Calculated properties

r²SCAN+U gives MgCrP<sub>2</sub>O<sub>7</sub> [P-1, no. 2] a Debye average elastic wave velocity (v<sub>m</sub>) of 4.61 km s⁻¹, a maximum sound velocity over all directions of 9.38 km s⁻¹, a slowest speed of sound in any crystal direction of 3.12 km s⁻¹, a characteristic acoustic impedance of the polycrystalline material of 26.2 MRayl and an amorphous limit of the lattice thermal conductivity at 300 K from the Cahill model of 1.39 W/mK.